DFT results

compound & symmetry & case & theory & result \\
\hline
NiCu₂ & P-3m1 & uniaxial strain ∥ [11-20]: +0.75% & PBEsol+DMFT & maximum PM-phase persistent d-shell moment 0.200 Bohr magnetons; largest equal-time local magnetic moment of any d shell 1.000 Bohr magnetons; mass enhancement m*/m 1.744 \\
Ti3S & Cmcm & (010) surface, 9.2 Å film & PBEsol+DMFT & maximum PM-phase persistent d-shell moment 0.383 Bohr magnetons; largest equal-time local magnetic moment of any d shell 1.694 Bohr magnetons; mass enhancement m*/m 1.274 \\
Sc₅Co₄Ge & P4/mmm & - & PBEsol+DMFT & maximum PM-phase persistent d-shell moment 0.347 Bohr magnetons; largest equal-time local magnetic moment of any d shell 1.449 Bohr magnetons; mass enhancement m*/m 1.556 \\
Nb2Ni & Fmmm & - & PBEsol+DMFT & maximum PM-phase persistent d-shell moment 0.110 Bohr magnetons; largest equal-time local magnetic moment of any d shell 1.741 Bohr magnetons; mass enhancement m*/m 1.204 \\
ReB2-type ruthenium diboride & P6₃/mmc & uniaxial strain ∥ [0001]: +1% & PBEsol+DMFT & maximum PM-phase persistent d-shell moment 0.072 Bohr magnetons; largest equal-time local magnetic moment of any d shell 1.532 Bohr magnetons; mass enhancement m*/m 1.105 \\
MnFe3Ge4 & R3 & on the lattice of MnFe3Si4 & PBEsol+DMFT & maximum PM-phase persistent d-shell moment 0.641 Bohr magnetons; largest equal-time local magnetic moment of any d shell 1.925 Bohr magnetons; mass enhancement m*/m 1.557 \\
Ti₄BN₃ & Pm-3m & - & PBEsol+DMFT & maximum PM-phase persistent d-shell moment 0.110 Bohr magnetons; largest equal-time local magnetic moment of any d shell 1.443 Bohr magnetons; mass enhancement m*/m 1.155 \\
CoCu₂In₃ & P-3m1 & - & PBEsol+DMFT & maximum PM-phase persistent d-shell moment 0.199 Bohr magnetons; largest equal-time local magnetic moment of any d shell 1.348 Bohr magnetons; mass enhancement m*/m 1.304 \\
Ni₃AgAl₄ & R3m & - & PBEsol+DMFT & maximum PM-phase persistent d-shell moment 0.414 Bohr magnetons; largest equal-time local magnetic moment of any d shell 1.030 Bohr magnetons; mass enhancement m*/m 2.244 \\
RbMoTeO6 & P312 & - & PBEsol+DMFT & maximum PM-phase persistent d-shell moment 0.394 Bohr magnetons; largest equal-time local magnetic moment of any d shell 1.597 Bohr magnetons; mass enhancement m*/m 1.673 \\
FeZnZr₂O₆ & R3 & - & PBEsol+DMFT & maximum PM-phase persistent d-shell moment 3.855 Bohr magnetons; largest equal-time local magnetic moment of any d shell 3.878 Bohr magnetons \\
NbWAl₁₀ & P312 & - & PBEsol+DMFT & maximum PM-phase persistent d-shell moment 0.173 Bohr magnetons; largest equal-time local magnetic moment of any d shell 1.752 Bohr magnetons; mass enhancement m*/m 1.042 \\